{"compound": "ZrPd9Te2", "space_group": "P4/mmm", "method": "r²SCAN", "Te 5p electron count per atom (filled states)": 3.9, "centroid of the occupied Te 5p PDOS (E_F = 0) [eV]": -4.89}
{"compound": "Ni6AlGe", "space_group": "P4/mmm", "method": "r²SCAN", "Ni 3d electron count per atom (filled states)": 8.9, "centroid of the occupied Ni 3d PDOS (E_F = 0) [eV]": -2.06, "Al 3p electron count per atom (filled states)": 2.4, "centroid of the occupied Al 3p PDOS (E_F = 0) [eV]": -4.35, "Ge 4s electron count per atom (filled states)": 1.5, "centroid of the occupied Ge 4s PDOS (E_F = 0) [eV]": -9.70}
{"compound": "MgMn3Br8", "space_group": "R-3m", "method": "r²SCAN+U+rVV10", "Mn 3d electron count per atom (filled states)": 5.2, "mean energy of the filled manganese 3d states measured from the valence band edge [eV]": -3.23, "Br 4p electron count per atom (filled states)": 5.6, "mean energy of the filled bromine 4p states measured from the valence band edge [eV]": -2.21}
{"compound": "Tl2ZnSiTe4", "space_group": "I-42m", "method": "r²SCAN+rVV10", "Tl 6s electron count per atom (filled states)": 1.8, "mean energy of the filled thallium 6s states measured from the valence band edge [eV]": -4.85, "Tl 6p electron count per atom (filled states)": 1.2, "Zn 3d electron count per atom (filled states)": 10, "mean energy of the filled zinc 3d states measured from the valence band edge [eV]": -6.83, "Si 3p electron count per atom (filled states)": 2.5}
{"compound": "C7H8CuIN2O2", "space_group": "P-1", "method": "r²SCAN+rVV10", "C 2p electron count per atom (filled states)": 2.4, "mean energy of the filled carbon 2p states measured from the valence band edge [eV]": -6.43, "O 2p electron count per atom (filled states)": 4.3, "mean energy of the filled oxygen 2p states measured from the valence band edge [eV]": -5.61, "I 5p electron count per atom (filled states)": 5.5, "mean energy of the filled iodine 5p states measured from the valence band edge [eV]": -2.75}
{"compound": "La2Ru2Al", "space_group": "Cmce", "method": "r²SCAN", "La 5d electron count per atom (filled states)": 2.2, "centroid of the occupied La 5d PDOS (E_F = 0) [eV]": -2.14, "La 4f electron count per atom (filled states)": 0.2, "centroid of the occupied La 4f PDOS (E_F = 0) [eV]": -1.59, "Ru 4d electron count per atom (filled states)": 7.5, "centroid of the occupied Ru 4d PDOS (E_F = 0) [eV]": -1.88}
{"compound": "Sr4PtAg", "space_group": "C2/c", "method": "r²SCAN", "Pt 5d electron count per atom (filled states)": 9.6, "centroid of the occupied Pt 5d PDOS (E_F = 0) [eV]": -2.99, "Ag 4d electron count per atom (filled states)": 9.9, "centroid of the occupied Ag 4d PDOS (E_F = 0) [eV]": -4.97}
{"compound": "Eu5Ru2O12", "space_group": "C2/m", "method": "r²SCAN", "O 2p electron count per atom (filled states)": 4.8, "mean energy of the filled oxygen 2p states measured from the valence band edge [eV]": -2.88}
{"compound": "V4Ru4Rh5", "space_group": "I4/m", "method": "r²SCAN", "V 3d electron count per atom (filled states)": 3.8, "centroid of the occupied V 3d PDOS (E_F = 0) [eV]": -2.32, "Ru 4d electron count per atom (filled states)": 7.2, "centroid of the occupied Ru 4d PDOS (E_F = 0) [eV]": -2.99, "Rh 4d electron count per atom (filled states)": 8.2, "centroid of the occupied Rh 4d PDOS (E_F = 0) [eV]": -3.35}
{"compound": "CoSbTe", "space_group": "Pmn21", "method": "r²SCAN", "Te 5s electron count per atom (filled states)": 1.8, "centroid of the occupied Te 5s PDOS (E_F = 0) [eV]": -12.24, "Te 5p electron count per atom (filled states)": 4.2, "centroid of the occupied Te 5p PDOS (E_F = 0) [eV]": -4.08}
{"compound": "Cs2Cu2ZrS4", "space_group": "C222", "method": "r²SCAN+rVV10", "Cs 5p electron count per atom (filled states)": 6.0, "mean energy of the filled cesium 5p states measured from the valence band edge [eV]": -8.49, "Cu 3d electron count per atom (filled states)": 9.7, "mean energy of the filled copper 3d states measured from the valence band edge [eV]": -1.53, "Zr 4d electron count per atom (filled states)": 3.0, "S 3p electron count per atom (filled states)": 4.9}
{"compound": "Ba3RhPt6B2", "space_group": "R-3m", "method": "r²SCAN", "Ba 5p electron count per atom (filled states)": 5.9, "centroid of the occupied Ba 5p PDOS (E_F = 0) [eV]": -13.39, "Rh 4d electron count per atom (filled states)": 8.7, "centroid of the occupied Rh 4d PDOS (E_F = 0) [eV]": -1.40, "Pt 5d electron count per atom (filled states)": 9.0, "centroid of the occupied Pt 5d PDOS (E_F = 0) [eV]": -3.52}
{"compound": "MgNbPd2", "space_group": "P4/mmm", "method": "r²SCAN", "Nb 4d electron count per atom (filled states)": 4.2, "centroid of the occupied Nb 4d PDOS (E_F = 0) [eV]": -2.23, "Pd 4d electron count per atom (filled states)": 9.4, "centroid of the occupied Pd 4d PDOS (E_F = 0) [eV]": -3.60}
{"compound": "BaAg2SnS4", "space_group": "I222", "method": "r²SCAN", "Sn 5p electron count per atom (filled states)": 2.0, "S 3p electron count per atom (filled states)": 4.9, "mean energy of the filled sulfur 3p states measured from the valence band edge [eV]": -3.45}
{"compound": "RbTbCdTe3", "space_group": "Cmcm", "method": "r²SCAN+rVV10", "Rb 4p electron count per atom (filled states)": 6.0, "mean energy of the filled rubidium 4p states measured from the valence band edge [eV]": -11.20, "Tb 5d electron count per atom (filled states)": 1.9, "Cd 4d electron count per atom (filled states)": 10, "mean energy of the filled cadmium 4d states measured from the valence band edge [eV]": -8.57, "Te 5s electron count per atom (filled states)": 1.8}
{"compound": "Ag2CuSnS4", "space_group": "I-4", "method": "r²SCAN", "Sn 5p electron count per atom (filled states)": 2.0, "S 3p electron count per atom (filled states)": 4.8, "centroid of the occupied S 3p PDOS (E_F = 0) [eV]": -3.23}